Simulation summary

Task: estimate the r2SCAN+rVV10 result for a (123) slab of Rb6Au2Se [Immm].
Answer: surface formation energy 0.2 J/m²